r2SCAN+rVV10 run on KGdTe2 (R-3m) finished: vibrational entropy (50 K) = 31.2 J/(mol K), vibrational entropy (100 K) = 79.6 J/(mol K), vibrational entropy (200 K) = 142.4 J/(mol K), vibrational entropy (298 K) = 180.8 J/(mol K), vibrational entropy (600 K) = 250.0 J/(mol K), vibrational entropy (1000 K) = 300.8 J/(mol K)
r2SCAN+U run on SrVF6 (P-1) finished: vibrational entropy (50 K) = 22.4 J/(mol K), vibrational entropy (100 K) = 67.2 J/(mol K), vibrational entropy (200 K) = 148.0 J/(mol K), vibrational entropy (298 K) = 209.6 J/(mol K), vibrational entropy (600 K) = 335.2 J/(mol K), vibrational entropy (1000 K) = 434.4 J/(mol K)
DFT (r2SCAN) run on BaAgAuS2 (Cmme) finished: vibrational entropy (50 K) = 48.5 J/(mol K), vibrational entropy (100 K) = 104.5 J/(mol K), vibrational entropy (200 K) = 177.5 J/(mol K), vibrational entropy (298 K) = 224.0 J/(mol K), vibrational entropy (600 K) = 309.0 J/(mol K), vibrational entropy (1000 K) = 372.5 J/(mol K)
DFT (r2SCAN) run on MgInGaF6 (P312) finished: vibrational entropy (50 K) = 36.0 J/(mol K), vibrational entropy (100 K) = 84.6 J/(mol K), vibrational entropy (200 K) = 173.7 J/(mol K), vibrational entropy (298 K) = 243.9 J/(mol K), vibrational entropy (600 K) = 387.0 J/(mol K), vibrational entropy (1000 K) = 497.7 J/(mol K)
DFT (r2SCAN) run on double perovskite Ba2TmRuO6 finished: vibrational entropy (50 K) = 20 J/(mol K), vibrational entropy (100 K) = 72 J/(mol K), vibrational entropy (200 K) = 169 J/(mol K), vibrational entropy (298 K) = 245 J/(mol K), vibrational entropy (600 K) = 401 J/(mol K), vibrational entropy (1000 K) = 524 J/(mol K)
r2SCAN+rVV10 run on K2PdCl4 (P4/mmm) finished: vibrational entropy (50 K) = 37.8 J/(mol K), vibrational entropy (100 K) = 100.8 J/(mol K), vibrational entropy (200 K) = 197.4 J/(mol K), vibrational entropy (298 K) = 261.1 J/(mol K), vibrational entropy (600 K) = 379.4 J/(mol K), vibrational entropy (1000 K) = 467.6 J/(mol K)
r2SCAN+rVV10 run on CuScTe2 (C2/m) finished: vibrational entropy (50 K) = 23.2 J/(mol K), vibrational entropy (100 K) = 63.6 J/(mol K), vibrational entropy (200 K) = 122.0 J/(mol K), vibrational entropy (298 K) = 160.0 J/(mol K), vibrational entropy (600 K) = 228.0 J/(mol K), vibrational entropy (1000 K) = 278.8 J/(mol K)
r2SCAN+rVV10 run on Ga3AlSe4 (P6_3mc) finished: vibrational entropy (50 K) = 36.8 J/(mol K), vibrational entropy (100 K) = 100.0 J/(mol K), vibrational entropy (200 K) = 202.4 J/(mol K), vibrational entropy (298 K) = 273.6 J/(mol K), vibrational entropy (600 K) = 407.2 J/(mol K), vibrational entropy (1000 K) = 508.0 J/(mol K)
DFT (r2SCAN) run on LaSbO4 (C2/c) finished: vibrational entropy (50 K) = 7.8 J/(mol K), vibrational entropy (100 K) = 30.0 J/(mol K), vibrational entropy (200 K) = 79.2 J/(mol K), vibrational entropy (298 K) = 121.2 J/(mol K), vibrational entropy (600 K) = 211.8 J/(mol K), vibrational entropy (1000 K) = 284.4 J/(mol K)
DFT (r2SCAN) run on Zr2Ni2GaBi (I-42d) finished: vibrational entropy (50 K) = 15.0 J/(mol K), vibrational entropy (100 K) = 59.4 J/(mol K), vibrational entropy (200 K) = 139.2 J/(mol K), vibrational entropy (298 K) = 193.8 J/(mol K), vibrational entropy (600 K) = 294.6 J/(mol K), vibrational entropy (1000 K) = 370.8 J/(mol K)
DFT (r2SCAN) run on MgBe2As2 (P-3m1) finished: vibrational entropy (50 K) = 7.5 J/(mol K), vibrational entropy (100 K) = 32.0 J/(mol K), vibrational entropy (200 K) = 82.0 J/(mol K), vibrational entropy (298 K) = 121.5 J/(mol K), vibrational entropy (600 K) = 201.0 J/(mol K), vibrational entropy (1000 K) = 263.0 J/(mol K)
DFT (r2SCAN) run on Y(HCO2)3 (R3m) finished: vibrational entropy (100 K) = 47 J/(mol K), vibrational entropy (200 K) = 127 J/(mol K), vibrational entropy (298 K) = 190 J/(mol K), vibrational entropy (600 K) = 332 J/(mol K), vibrational entropy (1000 K) = 462 J/(mol K)
r2SCAN+rVV10 run on K3SiTe3 (C2/m) finished: vibrational entropy (50 K) = 63.0 J/(mol K), vibrational entropy (100 K) = 142.1 J/(mol K), vibrational entropy (200 K) = 244.3 J/(mol K), vibrational entropy (298 K) = 310.1 J/(mol K), vibrational entropy (600 K) = 429.1 J/(mol K), vibrational entropy (1000 K) = 517.3 J/(mol K)
r2SCAN+U run on CoIn2GeO6 (R3) finished: vibrational entropy (50 K) = 10 J/(mol K), vibrational entropy (100 K) = 42 J/(mol K), vibrational entropy (200 K) = 119 J/(mol K), vibrational entropy (298 K) = 188 J/(mol K), vibrational entropy (600 K) = 338 J/(mol K), vibrational entropy (1000 K) = 460 J/(mol K)
DFT (r2SCAN) run on BaHfSi3O9 (P-6c2) finished: vibrational entropy (50 K) = 22 J/(mol K), vibrational entropy (100 K) = 70 J/(mol K), vibrational entropy (200 K) = 165 J/(mol K), vibrational entropy (298 K) = 248 J/(mol K), vibrational entropy (600 K) = 437 J/(mol K), vibrational entropy (1000 K) = 601 J/(mol K)
DFT (r2SCAN) run on monoclinic LaS2 finished: vibrational entropy (50 K) = 9.0 J/(mol K), vibrational entropy (100 K) = 30.6 J/(mol K), vibrational entropy (200 K) = 68.4 J/(mol K), vibrational entropy (298 K) = 95.1 J/(mol K), vibrational entropy (600 K) = 145.2 J/(mol K), vibrational entropy (1000 K) = 183.0 J/(mol K)